| Formula | Symmetry | Method | Result |
|---|---|---|---|
| pyrite-type magnesium ditelluride | - | DFT (LDA) | cell volume V 335.3 Å³; number of formula units Z 4; volume per atom 27.94 Å³ |
| tetragonal bismuthyl bromide | - | rVV10 | unit cell volume (6 atoms) 130.4 Å³ |
| Fe3CoNi2 intermetallic | P3m1 | DFT-PBEsol | volume of the unit cell 63.27 Å³; number of formula units Z 1; volume per atom 10.54 Å³ |
| HfNbMn2 | I4/mmm | DFT-r2SCAN | cell volume V (8 atoms) 136.2 Å³ |
| barium strontium germanide BaSrGe | F-43m | PET-MAD-S 1.6 (machine-learned potential) | volume of the unit cell 478.3 Å³; number of formula units Z 4; volume per atom 39.86 Å³ |
| In3Al3N5As | Cm | DFT-PBEsol | unit cell volume (24 atoms) 347.5 Å³; volume per atom 14.48 Å³ |
| Ba2YInS5 | Cmc21 | DFT-PBE | unit cell volume (36 atoms) 985.7 Å³ |
| CdHgZn2Se4 | P-42m | Stillinger-Weber (force field) | unit cell volume (8 atoms) 201.7 Å³ |